DFT (LDA) run on hexagonal indium zirconium carbide In2ZrC [#194] finished: unit cell volume = 142.1 Å³, number of atoms in the cell = 8
DFT-PBEsol run on CuAl3 [P21/m] finished: unit cell volume = 117.6 Å³, number of formula units Z = 2
DFT-r2SCAN run on MnFe2Ru [I4/mmm] finished: unit cell volume = 88.17 Å³, number of formula units Z = 2, volume per atom = 11.02 Å³
SevenNet-l3i5 (machine-learned potential) run on hexagonal SrPt2Ga3 intermetallic [#191] finished: unit cell volume = 118.1 Å³, number of formula units Z = 1
DFT-r2SCAN run on AlB2-type VB2 [P6/mmm] finished: unit cell volume = 23.26 Å³, number of formula units Z = 1
r²SCAN+rVV10 run on rhombohedral UBr2F [#160] finished: unit cell volume (hexagonal axes) = 315.4 Å³, number of atoms in the cell = 12
DFT-r2SCAN run on Cu2GeTeS2 [Cc] finished: unit cell volume = 500.2 Å³, number of formula units Z = 4
DFT-r2SCAN run on W2Si [P-31m] finished: unit cell volume (9 atoms) = 159.3 Å³, volume per atom = 17.70 Å³
rSCAN run on monoclinic SiCO4 [#4] finished: unit cell volume = 126.3 Å³, number of formula units Z = 2
rev-vdW-DF2 run on trigonal zinc dichloride (ZnCl2) [#164] finished: unit cell volume (Z = 1) = 63.51 Å³, volume per atom = 21.17 Å³
DFT-r2SCAN run on Y2CoNi [P4/mmm] finished: unit cell volume = 77.27 Å³, number of atoms in the cell = 4
DFT-r2SCAN run on rhombohedral Mg2Hg3S4Te [#160] finished: unit cell volume (hexagonal axes, 30 atoms) = 801.6 Å³, volume per atom = 26.72 Å³